Computed values

Ag2HgSnSTe3 [Cc] by r2SCAN -> Voigt–Reuss–Hill shear modulus 12.90 GPa, VRH Young's modulus 35.17 GPa, ν_H 0.363, longitudinal wave velocity of the polycrystalline aggregate 3.092 km/s, shear sound speed (polycrystalline) 1.435 km/s, Debye temperature derived from elastic moduli 152.4 K
Cd3Au2Sc2 [C2/m] by r2SCAN -> mean radius of the first coordination shell around the cadmium site 3.004 Å
hexagonal NbN(10-11) grown on trigonal BaMg2P2(0001) by r2SCAN+rVV10 (remark: this method failed a lab check: work of separation) -> ideal work of separation 2.31 J/m2
Y2CrMnSi2C [Cm] by r2SCAN -> μ_0M_s 0.035 T, spin polarization of the density of states at the Fermi level -14 %
K2CoH5 [P4/mmm] by r2SCAN -> ΔH_f -0.22 eV/atom
iseite (Mo3Mn2O8) by r2SCAN+U shifted to the HSE06 gap -> n(E ⊥ c) at 589 nm 3.01, real part of the refractive index for E ∥ c at 589 nm 2.42
W2Se3S [P-6m2], vacant S site (Va_S) by r2SCAN+rVV10 with HSE06 band edges -> acceptor ionization energy (-1/0) 0.81 eV, (-1/0) charge transition level below the CBM 0.11 eV
Nb2Ta3Cu15S20 [P-42m] by r2SCAN -> electron effective mass m* 1.90 mₑ
RuO4 [C2/c] by r2SCAN+D3(BJ) -> frequency of the lowest Γ-point optical mode (negative values denote imaginary frequencies) 50.93 cm^-1
Ga3Pt4Y2Si [P-4m2], Pb substituting for Si (Pb_Si), 1 in 4 by rMS-RPBEl (remark: doubtful: it includes the strain energy of another functional's geometry) -> substitution energy 1.81 eV
Zr3STe5 [P3m1] by rVV10 -> stiffness matrix element C33 40.77 GPa, stiffness matrix element C44 12.75 GPa, ν_H 0.247
AlTlZnS4 [I-4] by PET-OMAD-S (machine-learned potential) -> frequency of the lowest Γ-point optical mode (negative values denote imaginary frequencies) 75.29 cm^-1, Tr(κ_L)/3 at 300 K 5.596 W/mK, κ_L perpendicular to c at 300 K 5.778 W/mK, lattice thermal conductivity parallel to c (300 K) 5.230 W/mK, lattice thermal conductivity (κ_xx + κ_yy + κ_zz)/3 at 300 K with one isotope per element 5.701 W/mK